DFT results

Compound & Symmetry & Theory & Result & expt. \\
\hline
Na$_{2}$CuV$_{2}$O$_{4}$F$_{6}$·2H$_{2}$O & P2$_{1}$/c & r2SCAN+U & saturation magnetization 0.053 T & - \\
FeCo7 & R-3m & DFT-r2SCAN & saturation magnetization 2.14 T; spin polarization P at the Fermi energy -70 % & - \\
Ni$_{9}$HfY$_{2}$ & R$\bar{3}$m & DFT-r2SCAN & saturation magnetization 0.12 T; spin polarization P at the Fermi energy -50 % & - \\
FeCo$_{3}$N$_{4}$ & I$\bar{4}$2m & DFT-r2SCAN & saturation magnetization 0.20 T; spin polarization P at the Fermi energy -3 % & - \\
Na2MnInS4 & P2/m & DFT-r2SCAN & saturation magnetization 0.29 T; spin polarization P at the Fermi energy 100 % & - \\
FeV$_{8}$ & I4/mmm & DFT-r2SCAN & saturation magnetization 0.17 T; spin polarization P at the Fermi energy -12 % & - \\
AlPd$_{12}$Mn$_{3}$ & P4/mmm & DFT-r2SCAN & saturation magnetization 0.73 T; spin polarization P at the Fermi energy -26 % & - \\
Rh5Zn & Cmmm & DFT-r2SCAN & saturation magnetization 0.073 T; spin polarization P at the Fermi energy 0.0 % & - \\
C36 Fe$_{2}$Zr & P6$_{3}$/mmc & DFT-r2SCAN & saturation magnetization 0.94 T; spin polarization P at the Fermi energy 10 % & Fe2Zr (MgCu2 type, Fd-3m): saturation moment per atom 1.03 μB \\
LiO$_{8}$ & R$\bar{3}$m & r2SCAN+rVV10 & saturation magnetization 0.33 T; spin polarization P at the Fermi energy -100 % & - \\
Li6MnV3(PO4)6 & P1 & r2SCAN+U & saturation magnetization 0.26 T & - \\
In$_{3}$Sc$_{2}$ & P4/m & DFT-r2SCAN & saturation magnetization 0.034 T; spin polarization P at the Fermi energy 14 % & - \\
Nb$_{3}$Ti & Fm$\bar{3}$m & DFT-r2SCAN & saturation magnetization 0.21 T; spin polarization P at the Fermi energy -2 % & - \\
IrNi$_{2}$Fe$_{2}$ & C2/m & DFT-r2SCAN & saturation magnetization 1.59 T; spin polarization P at the Fermi energy -40 % & - \\
CaNi(SeO4)2 & R-3 & r2SCAN+U & saturation magnetization 0.16 T & - \\
Ni$_{3}$YSi$_{2}$ & C2/m & DFT-r2SCAN & saturation magnetization 0.044 T; spin polarization P at the Fermi energy 0.0 % & - \\